DFT results

- FePdF<sub>4</sub> (space group Cmmm): r2SCAN+U formation enthalpy -1.97 eV per atom